Computed values

| crystal | space group | method | result |
|---|---|---|---|
| Ca3SeTe2 | #187 | r²SCAN | volume of the conventional unit cell (6 atoms) 184.4 Å³; volume per atom 30.73 Å³ |
| MgSnZn2O4 | P-42m | MACE-MPA-0+D3(BJ) (machine-learned potential) | unit cell volume (Z = 1) 109.2 Å³ |
| NaSmO2 | #141 | r²SCAN | unit cell volume (Z = 4) 234.7 Å³; volume per atom 14.67 Å³ |
| ordered Hf0.5Zr0.5O2 | #59 | PET-MAD-S 1.6 (machine-learned potential) | volume of the conventional unit cell 134.5 Å³; number of atoms in the cell 12; volume per atom 11.21 Å³ |